Computed values

Ag2SO4 (silver sulphate) in I-42m, tetragonal was studied in DFT-r2SCAN, where its phonon entropy at 50 K equals 40.6 J/(mol K), its phonon entropy at 100 K equals 87.5 J/(mol K), its phonon entropy at 200 K equals 152.6 J/(mol K), its phonon entropy at 298 K equals 199.5 J/(mol K), its phonon entropy at 600 K equals 298.9 J/(mol K) and its phonon entropy at 1000 K equals 381.5 J/(mol K). Measurements on Ag2SO4 (Fddd) find a standard entropy of 200.6 J/(mol K) (298 K).
Within PBEsol+DMFT, Ti2Se in P63/mmc, hexagonal is found to have an electronic heat capacity coefficient of 5.214 mJ/(mol K²).
Sc3AlIr4 in Im-3m, cubic was studied in PET-OMAD-S (machine-learned potential), where its average linear CTE at 300 K equals 7.937 ppm/K, its mode-averaged Grüneisen parameter at T = 300 K equals 1.757, its heat capacity at constant pressure (300 K) equals 186.16 J/(mol K) and its entropy at 298.15 K equals 240.88 J/(mol K).
Within PBEsol+DMFT, TiCoSi in P4/nmm is found to have an electronic heat capacity coefficient of 8.079 mJ/(mol K²).
Hf2Co3Sn2 in R3m, rhombohedral was studied in DFT-r2SCAN, where its E above hull equals 12 meV per atom, its cohesive energy (E_coh) equals 5.15 eV per atom, its D(E_F) equals 0.55 per eV per atom, its bare Sommerfeld coefficient equals 9.03 mJ/(mol K²), its volumetric mass density equals 11.07 g/cc and its ΔH_f (incl. SOC) equals -0.379 eV per atom.
Within DFT-r2SCAN, ScAg6Zn8 in R-3 is found to have an E above hull of 110 meV per atom, a cohesive energy (E_coh) of 2.23 eV per atom, a D(E_F) of 0.29 per eV per atom, a bare Sommerfeld coefficient of 10.3 mJ/(mol K²) and a volumetric mass density of 8.11 g/cc.
Within DFT-r2SCAN, Co24Pt5 in I-43m, cubic is found to have an E above hull of 43 meV per atom, a cohesive energy (E_coh) of 4.93 eV per atom, a D(E_F) of 0.87 per eV per atom, a bare Sommerfeld coefficient of 59.2 mJ/(mol K²), a volumetric mass density of 11.76 g/cc and a ΔH_f (incl. SOC) of -0.034 eV per atom.
NbSn3S8 in P-3m1, trigonal (pressure: 2 GPa) was studied in PBEsol+DMFT, where its electronic heat capacity coefficient equals 17.65 mJ/(mol K²).
Within DFT-r2SCAN, SrAgAu2In in I-4m2, tetragonal is found to have an E above hull of 17 meV per atom, a cohesive energy (E_coh) of 3.32 eV per atom, a D(E_F) of 0.31 per eV per atom, a bare Sommerfeld coefficient of 3.70 mJ/(mol K²), a volumetric mass density of 9.87 g/cc and a ΔH_f (incl. SOC) of -0.546 eV per atom.
Within PBEsol+DMFT, FeZn3 in I4/mmm, tetragonal is found to have an electronic heat capacity coefficient of 47.52 mJ/(mol K²).
ordered GaSb0.5As0.5 in I-42d, tetragonal was studied in r2SCAN+rVV10, where its phonon entropy at 50 K equals 9.0 J/(mol K), its phonon entropy at 100 K equals 25.2 J/(mol K), its phonon entropy at 200 K equals 51.8 J/(mol K), its phonon entropy at 298 K equals 70.0 J/(mol K), its phonon entropy at 600 K equals 103.8 J/(mol K) and its phonon entropy at 1000 K equals 129.0 J/(mol K).
Within r2SCAN+U, Li2CrCl4 in C2/m, monoclinic is found to have a phonon entropy at 50 K of 21.7 J/(mol K), a phonon entropy at 100 K of 73.5 J/(mol K), a phonon entropy at 200 K of 163.1 J/(mol K), a phonon entropy at 298 K of 225.4 J/(mol K), a phonon entropy at 600 K of 342.3 J/(mol K) and a phonon entropy at 1000 K of 430.5 J/(mol K).
Within DFT-r2SCAN, hexagonal Laves phase zirconium dialuminide (ZrAl2) is found to have a C_V at 50 K of 8.4 J/(mol K), a C_V at 100 K of 32.7 J/(mol K), a C_V at 200 K of 57.6 J/(mol K), a C_V at 298 K of 66.0 J/(mol K), a C_V at 600 K of 72.6 J/(mol K) and a C_V at 1000 K of 74.1 J/(mol K).
Within DFT-r2SCAN, T2-MgAl2C2 is found to have an entropy at 298.15 K of 68.45 J/(mol K).
Within DFT-r2SCAN, Pd6SiSb2 in P-62m, hexagonal is found to have an E above hull of 0.0 meV per atom, a cohesive energy (E_coh) of 4.35 eV per atom, a D(E_F) of 0.44 per eV per atom, a bare Sommerfeld coefficient of 9.45 mJ/(mol K²), a volumetric mass density of 10.2 g/cc and a ΔH_f (incl. SOC) of -0.522 eV per atom.
Within DFT-r2SCAN, TiAgZnIn in P4mm is found to have an E above hull of 61 meV per atom, a cohesive energy (E_coh) of 3.00 eV per atom, a D(E_F) of 0.31 per eV per atom, a bare Sommerfeld coefficient of 2.88 mJ/(mol K²) and a volumetric mass density of 7.99 g/cc.